{"formula": "Na3GaB4O9", "sg": "P21/m", "case": "(001) surface, ending in GaO over 2 O", "xc": "r²SCAN", "surface formation energy [J m⁻²]": 1.0}
{"formula": "ErPtZn", "sg": "Pnma", "case": "(001) surface, ending in Er over Pt", "xc": "r²SCAN", "surface formation energy [J m⁻²]": 1.6}
{"formula": "monoclinic ordered Bi2Te2.5S0.5(010) slab", "sg": "Cm, No. 8", "xc": "r2SCAN+D4", "surface formation energy [J m⁻²]": 0.5}
{"formula": "orthorhombic Mn5Ir(131) slab", "sg": "Cmmm, No. 65", "case": "outermost layer Mn5Ir, subsurface Mn5Ir", "xc": "r²SCAN", "surface formation energy [J m⁻²]": 1.8}
{"formula": "tetracalcium phosphate (Ca4O(PO4)2)", "case": "(100) slab, outermost layer Ca, subsurface CaO, 2 O and O", "xc": "r²SCAN", "surface formation energy [J m⁻²]": 0.9}
{"formula": "Al2Te2O5(TeO3)2", "sg": "P1", "case": "(011) surface", "xc": "r²SCAN", "remark": "may be polar", "surface formation energy [J m⁻²]": 0.4}
{"formula": "hexagonal HfTe(10-11) slab", "sg": "P-6m2, No. 187", "xc": "PBEsol", "surface formation energy [J m⁻²]": 1.2}
{"formula": "tetragonal Pt5ZnAs(001) slab", "sg": "P4/mmm, No. 123", "xc": "r2SCAN+rVV10", "surface formation energy [J m⁻²]": 1.5}